First-principles data

formula  symmetry  system  functional  remark  result
Pu2Rh2In  P4/mbm  +2.4% uniaxial strain along [100]  PBEsol+SOC  -  density of states within about 0.2 eV of the Fermi level 2.437 states/eV per atom; largest spin moment on one atom 4.391 μB; largest orbital moment on one atom, in size 2.527 μB
Al3Ag4  -  slab model of the (100) surface, roughly 11 Å in thickness, a {211} face of the cubic parent, outermost silver substituted with copper  LDA  -  density of states within about 0.2 eV of the Fermi level 0.346 states/eV per atom
Pt3SeTe5  P31m  -  PBEsol  -  density of states within about 0.2 eV of the Fermi level 0.380 states/eV per atom; shear modulus (Hill average) 37.12 GPa; Young's modulus (Hill average) 93.25 GPa; elastic constant C11 162.0 GPa; elastic constant C12 56.12 GPa; elastic constant C13 38.72 GPa
W5Mo3  P4/mmm  -  LDA  doubtful  density of states within about 0.2 eV of the Fermi level 0.467 states/eV per atom